{"formula": "CaPtSiZn2", "sg": "Imm2, No. 44", "xc": "DFT-r2SCAN", "energy above the convex hull [meV/atom]": 89, "atomisation energy per atom [eV/atom]": 3.67, "electronic DOS g(EF) [per eV per atom]": 0.42, "γ_band [mJ/(mol K²)]": 4.90, "density [g/cc]": 7.35, "formation energy E_f calculated with spin–orbit coupling (SOC) [eV/atom]": -0.583}
{"formula": "Mg8Ag2Au", "sg": "C2/m", "xc": "DFT-r2SCAN", "energy above the convex hull [meV/atom]": 36, "atomisation energy per atom [eV/atom]": 2.29, "electronic DOS g(EF) [per eV per atom]": 0.31, "γ_band [mJ/(mol K²)]": 7.9, "density [g/cc]": 4.58, "formation energy E_f calculated with spin–orbit coupling (SOC) [eV/atom]": -0.219}